Computed values

| Crystal | Symmetry | Method | Density of states N(E) averaged over approximately EF ± 0.2 eV [states/eV per atom] |
|---|---|---|---|
| orthorhombic Pt3AgCu2Al2 | Pmmm | LDA | 0.226 |